Simulation summary

1. ZnAg$_3$Ca$_2$ (Cm): DFT-r2SCAN single-crystal elastic constant C44 21.1 GPa, single-crystal elastic constant C55 21.0 GPa, single-crystal elastic constant C66 21.0 GPa, single-crystal elastic constant C15 3.8 GPa, single-crystal elastic constant C25 11.3 GPa, single-crystal elastic constant C35 1.6 GPa
2. Sn$_3$Pd$_2$Ba$_3$ (Cmcm): DFT-r2SCAN volume-specific absorption cross-section σ$_{abs}$/V of a small sphere in H₂O (400–700 nm) 20 μm²/μm³, volume-specific absorption cross-section σ$_{abs}$/V of a small sphere in H₂O (700–1350 nm) 7.0 μm²/μm³
3. Co$_2$ZrHf (P4/mmm): DFT-r2SCAN μ$_{0M}$ 0.35 T, spin polarization at E$_F$ 56 %
4. Mo$_2$KO$_2$Cl$_7$ (C2/c): r2SCAN+U+rVV10 net magnetization 0.17 μ_B/atom
5. AgTlI$_3$ (P2$_1$/m): r2SCAN+rVV10 colour parameter L* 42, color coordinate a* 21, CIE b* -4, CIE 1976 a,b chroma 22
6. ScNiBe2 (R-3m), (11-26) surface, no spin: DFT-r2SCAN work function 3.80 eV
7. Mg3Ag2Ga9 (Immm): DFT-r2SCAN DOS at the Fermi level 0.29 per eV per atom
8. AlCuMg (Fmmm): DFT-r2SCAN interband part of Im ε(ω) at a photon energy of 3 eV 12, interband part of Im ε(ω) at a photon energy of 5 eV 3.8